{"formula": "Sb₂Se₃", "sg": "#11", "case": "holes", "xc": "r²SCAN+SOC", "remark": "The undoped crystal's own electrons and holes change the coefficient by 10 μV/K or more up to 10¹⁸ per cm³ at 600 K and up to 10¹⁹ at 900 K, and the second set's often at heavier doping and lower temperature too. Those values hang on the gap, and on giving electrons and holes the same relaxation time. r2SCAN usually makes a gap too narrow. HSE06 gives these bands a gap of 0.42 eV", "Seebeck coefficient at 300 K (doping 1e+18 per cm³) [μV/K]": 352, "Seebeck coefficient at 300 K (doping 1e+19 per cm³) [μV/K]": 165, "Seebeck coefficient at 300 K (doping 1e+20 per cm³) [μV/K]": 39, "Seebeck coefficient at 300 K (doping 1e+21 per cm³) [μV/K]": 53}
{"formula": "λ-PrBO₃", "case": "holes", "xc": "HSE", "Seebeck coefficient at 300 K (doping 1e+18 per cm³) [μV/K]": 631, "Seebeck coefficient at 300 K (doping 1e+19 per cm³) [μV/K]": 433, "Seebeck coefficient at 300 K (doping 1e+20 per cm³) [μV/K]": 237, "Seebeck coefficient at 300 K (doping 1e+21 per cm³) [μV/K]": 77}
{"formula": "C4H6O6Zn", "sg": "P21/c", "case": "electrons", "xc": "r²SCAN+SOC", "Seebeck coefficient at 300 K (doping 1e+18 per cm³) [μV/K]": -705, "Seebeck coefficient at 300 K (doping 1e+19 per cm³) [μV/K]": -507, "Seebeck coefficient at 300 K (doping 1e+20 per cm³) [μV/K]": -308, "Seebeck coefficient at 300 K (doping 1e+21 per cm³) [μV/K]": -104}
{"formula": "clinoenstatite (MgSiO₃)", "case": "electron carriers", "xc": "HSE06+SOC", "Seebeck coefficient at 300 K (doping 1e+18 per cm³) [μV/K]": -386, "Seebeck coefficient at 300 K (doping 1e+19 per cm³) [μV/K]": -197, "Seebeck coefficient at 300 K (doping 1e+20 per cm³) [μV/K]": -60}
{"formula": "GaAlSe₃", "sg": "#9", "case": "holes", "xc": "HSE06+SOC", "Seebeck coefficient at 300 K (doping 1e+18 per cm³) [μV/K]": 556, "Seebeck coefficient at 300 K (doping 1e+19 per cm³) [μV/K]": 361, "Seebeck coefficient at 300 K (doping 1e+20 per cm³) [μV/K]": 188, "Seebeck coefficient at 300 K (doping 1e+21 per cm³) [μV/K]": 67}
{"formula": "ε-Bi₂O₃", "case": "holes", "xc": "r²SCAN+SOC", "Seebeck coefficient at 300 K (doping 1e+18 per cm³) [μV/K]": 547, "Seebeck coefficient at 300 K (doping 1e+19 per cm³) [μV/K]": 351, "Seebeck coefficient at 300 K (doping 1e+20 per cm³) [μV/K]": 173, "Seebeck coefficient at 300 K (doping 1e+21 per cm³) [μV/K]": 83}
{"formula": "AgCN₄H₄", "sg": "#2", "case": "electron carriers", "xc": "HSE06+SOC", "Seebeck coefficient at 300 K (doping 1e+18 per cm³) [μV/K]": -590, "Seebeck coefficient at 300 K (doping 1e+19 per cm³) [μV/K]": -393, "Seebeck coefficient at 300 K (doping 1e+20 per cm³) [μV/K]": -208, "Seebeck coefficient at 300 K (doping 1e+21 per cm³) [μV/K]": -92}
{"formula": "OsGe₂", "sg": "#12", "case": "electron carriers", "xc": "r²SCAN+SOC", "remark": "The undoped crystal's own electrons and holes change the coefficient by 10 μV/K or more up to 10²⁰ per cm³ at 300 K, up to 10²⁰ at 600 K and up to 10²¹ at 900 K, and the second set's often at heavier doping and lower temperature too. Those values, of which some even have their sign reversed, hang on the overlap, and on giving electrons and holes the same relaxation time. HSE06 gives these bands a gap of 0.22 eV", "Seebeck coefficient at 300 K (doping 1e+18 per cm³) [μV/K]": 38, "Seebeck coefficient at 300 K (doping 1e+19 per cm³) [μV/K]": 34, "Seebeck coefficient at 300 K (doping 1e+20 per cm³) [μV/K]": -10, "Seebeck coefficient at 300 K (doping 1e+21 per cm³) [μV/K]": -49}
{"formula": "NdBi₂O₄I", "sg": "#123", "case": "holes", "xc": "HSE", "Seebeck coefficient at 300 K (doping 1e+18 per cm³) [μV/K]": 606, "Seebeck coefficient at 300 K (doping 1e+19 per cm³) [μV/K]": 407, "Seebeck coefficient at 300 K (doping 1e+20 per cm³) [μV/K]": 211, "Seebeck coefficient at 300 K (doping 1e+21 per cm³) [μV/K]": 55}
{"formula": "Mg(NO₃)₂", "sg": "#205", "case": "electron carriers", "xc": "HSE06+SOC", "remark": "The electrons are so heavy that they may hop rather than move in bands, which the calculation assumes", "Seebeck coefficient at 300 K (doping 1e+18 per cm³) [μV/K]": -850, "Seebeck coefficient at 300 K (doping 1e+19 per cm³) [μV/K]": -652, "Seebeck coefficient at 300 K (doping 1e+20 per cm³) [μV/K]": -453, "Seebeck coefficient at 300 K (doping 1e+21 per cm³) [μV/K]": -252}
{"formula": "ZrAs₂", "sg": "#62", "case": "holes", "xc": "r²SCAN+SOC", "remark": "The undoped crystal's own electrons and holes change the coefficient by 10 μV/K or more up to 10²⁰ per cm³ at 300 K, up to 10²¹ at 600 K and up to 10²¹ at 900 K, and the second set's often at heavier doping and lower temperature too. Those values, of which some even have their sign reversed, hang on the overlap, and on giving electrons and holes the same relaxation time. r2SCAN can close a real gap. HSE06 gives these bands no gap", "Seebeck coefficient at 300 K (doping 1e+18 per cm³) [μV/K]": -14, "Seebeck coefficient at 300 K (doping 1e+19 per cm³) [μV/K]": -14, "Seebeck coefficient at 300 K (doping 1e+20 per cm³) [μV/K]": -11, "Seebeck coefficient at 300 K (doping 1e+21 per cm³) [μV/K]": 21}
{"formula": "Cs₂PtH₆", "sg": "#225", "case": "holes", "xc": "HSE06+SOC", "Seebeck coefficient at 300 K (doping 1e+18 per cm³) [μV/K]": 710, "Seebeck coefficient at 300 K (doping 1e+19 per cm³) [μV/K]": 512, "Seebeck coefficient at 300 K (doping 1e+20 per cm³) [μV/K]": 316, "Seebeck coefficient at 300 K (doping 1e+21 per cm³) [μV/K]": 137}
{"formula": "PbSe", "sg": "P63mc", "case": "holes", "xc": "HSE06+SOC", "Seebeck coefficient at 300 K (doping 1e+18 per cm³) [μV/K]": 165, "Seebeck coefficient at 300 K (doping 1e+19 per cm³) [μV/K]": 81, "Seebeck coefficient at 300 K (doping 1e+20 per cm³) [μV/K]": 63}
{"formula": "SmOCl", "sg": "P4/nmm", "case": "electrons", "xc": "HSE", "Seebeck coefficient at 300 K (doping 1e+18 per cm³) [μV/K]": -407, "Seebeck coefficient at 300 K (doping 1e+19 per cm³) [μV/K]": -216, "Seebeck coefficient at 300 K (doping 1e+20 per cm³) [μV/K]": -69}
{"formula": "Sc₂(CN₂)₃", "sg": "#167", "case": "holes", "xc": "r²SCAN+SOC", "Seebeck coefficient at 300 K (doping 1e+18 per cm³) [μV/K]": 788, "Seebeck coefficient at 300 K (doping 1e+19 per cm³) [μV/K]": 590, "Seebeck coefficient at 300 K (doping 1e+20 per cm³) [μV/K]": 391, "Seebeck coefficient at 300 K (doping 1e+21 per cm³) [μV/K]": 196}
{"formula": "BaMg₂Hf₂O₇", "sg": "#139", "case": "electron carriers", "xc": "r²SCAN+SOC", "Seebeck coefficient at 300 K (doping 1e+18 per cm³) [μV/K]": -531, "Seebeck coefficient at 300 K (doping 1e+19 per cm³) [μV/K]": -334, "Seebeck coefficient at 300 K (doping 1e+20 per cm³) [μV/K]": -149, "Seebeck coefficient at 300 K (doping 1e+21 per cm³) [μV/K]": -41}